First-principles data

[r²SCAN+rVV10] CaH4I2O10·4H2O [C2/c]: electron effective mass = 0.91 m_e
[r²SCAN+rVV10] Rb4Pa3PuS12 [Im-3m]: electron effective mass = 7.00 m_e
[r²SCAN] Al2Ga2As3Sb [Amm2]: electron effective mass = 0.15 m_e
[r²SCAN+rVV10] (HCl)2(SeCl4) [C2/c]: electron effective mass = 6.50 m_e
[r²SCAN+U] RbMn3O6 [C2/m]: electron effective mass = 2.80 m_e
[r²SCAN+rVV10] RbK3Pa2Se6 [C2/m]: electron effective mass = 16.00 m_e
[r²SCAN] LaCdB5O10 [P21/c]: electron effective mass = 6.10 m_e
[HSE06+D3] cinnabar (mercury sulfide), pressure: 1.5 GPa: electron effective mass = 0.46 m_e [measured: HgS (sphalerite, F-43m) at ambient pressure: electron mass = 0.045 m_e]
[HSE06+D3] CuC6F5 [Cmcm]: electron effective mass = 1.56 m_e
[r²SCAN+rVV10] Tl3IBr2 [Immm]: electron effective mass = 0.33 m_e
[r²SCAN] ZnTiO3 (zinc metatitanate) [Cmc21]: electron effective mass = 3.10 m_e
[PBEsol] InGaS3 [P61], (0001) plane strained biaxially by +2%, remaining dimensions unchanged: electron effective mass = 0.22 m_e